trigonal Zr3Pd4In2 in P-3m1 (at 6 GPa) was studied in r2SCAN, where its lattice parameter along the a axis equals 4.588 Å, its c lattice constant equals 8.698 Å, its mass density equals 9.728 g/cc, its average nearest-neighbour interatomic distance equals 2.732 Å, its shortest Zr nearest-neighbour distance equals 2.740 Å and its largest Zr–ligand distance in the first coordination shell equals 3.380 Å. VSn2PtS8 in P2/m (-2.4% uniaxial strain along [100]) was studied in rev-vdW-DF2, where its lattice parameter along the a axis equals 6.076 Å, its unit cell dimension b equals 3.576 Å, its c lattice constant equals 11.26 Å, its mass density equals 5.024 g/cc, its average nearest-neighbour interatomic distance equals 2.476 Å and its shortest Sn nearest-neighbour distance equals 2.542 Å.